* melt-quenched amorphous Y₂O₃-doped TiO₂ (6.4 mol% Y₂O₃): r²SCAN+rVV10 (remark: a learned potential made the glass; this method failed its lab check; its conductivities tend to be low) Allen-Feldman thermal conductivity (100 K) 0.519 W/(m K), Allen-Feldman thermal conductivity (150 K) 0.770 W/(m K), Allen-Feldman thermal conductivity (200 K) 0.953 W/(m K), Allen-Feldman thermal conductivity (250 K) 1.08 W/(m K), Allen-Feldman thermal conductivity (400 K) 1.29 W/(m K), Allen-Feldman thermal conductivity (500 K) 1.36 W/(m K)
* C3 Mo2 Tm2 [C2/m]: r2SCAN resistivity times mean free path along worst axis 47.4 ×10⁻¹⁶ Ω m²
* monoclinic hafnia, Lu_Hf–Ti_Hf complex: PBE0 transition level above valence band (+2/+1) 0.54 eV, transition level above valence band (+1/0) 0.69 eV, transition level above valence band (0/-1) 0.88 eV, transition level above valence band (-1/-2) 4.44 eV, transition level above valence band (-2/-3) 5.93 eV
* lutetium orthovanadate (LuVO₄) [P2/c], (001) face, 10.1 Å thin film: MACE-MPA-0 (machine-learned potential) surface energy 0.6 J/m2
* Co3Be2B [Cmmm]: r²SCAN, harmonic top of the phonon spectrum by r2SCAN 577 cm⁻¹, lowest phonon among the waves that double the cell (negative if imaginary) by r2SCAN 116 cm⁻¹, ratio of the lowest phonon gap's upper edge to its lower (1 if there is no gap) by r2SCAN 1.06, harmonic heat capacity per volume at 298 K by r2SCAN 3.907 MJ/(m³·K)
* Bi2 O1 Sr4 [I4/mmm]: HSE06 calculated least direct gap 1.62 eV
* Au2 Pd1 [R3̄m]: HSE06 calculated band gap 0.0 eV
* Al2 C2 Ca1 [P3̄m1], elements: metals: r2SCAN energy of the cheapest swap of two unlike atoms 5.55 eV
* Ir1 Ni2 Sc3 [P4/mmm]: r2SCAN permittivity at 633 nm (ε1) -3.3, permittivity at 633 nm (ε2) 8.7
* Rb2Hg3S4 [Ibam], interstitial S: HSE06 transition level above valence band (+2/0) 0.92 eV, transition level below conduction band (+2/0) 1.80 eV, transition level above valence band (0/-2) 2.58 eV, transition level below conduction band (0/-2) 0.15 eV
* In5 Ti2 [P4/mbm], Zr_Ti center, 12.5% Zr-doped: r2SCAN density of states within about 0.4 eV of the Fermi level 0.619 states/eV per atom
* CrBi4Te7 [C2/m], +0.8% biaxial strain in the (010) plane: PBEsol volume 32 Å³/atom
* Ba8 Nb7 O24 [P3m1]: HSE06 calculated gap of one spin 1.06 eV
* As1 Bi1 Ca2 [P4/mmm]: r²SCAN+rVV10 unscreened plasma energy of free electrons 6.20 eV, least unscreened plasma energy over polarisations 2.22 eV, lowest plasmon 14.19 eV, plasmonic quality −ε1/ε2 at 633 nm 0.55, sunlight absorbed by an opaque piece 37 %
* In1 O3 Sc1 [R3̄], p-type carriers: HSE06 + SOC Seebeck coefficient at 600 K (doping 1e+18 per cm³) 849 μV/K, Seebeck coefficient at 600 K (doping 1e+19 per cm³) 651 μV/K, Seebeck coefficient at 600 K (doping 1e+20 per cm³) 453 μV/K, Seebeck coefficient at 600 K (doping 1e+21 per cm³) 256 μV/K
* ReIn [P6/mmm]: LAK (remark: doubtful: it includes the strain energy of another functional's geometry) formation energy 0.3 eV/atom